First-principles data

Compound & Space group & Functional & Result \\
\hline
CeNiRu$_2$B$_2$ & #65 & DFT (r2SCAN) & mean interband ε″ (800–2500 nm) 33 \\
CaMg$_{15}$In$_4$ & #123 & DFT (r2SCAN) & volume 23.1 Å³/atom \\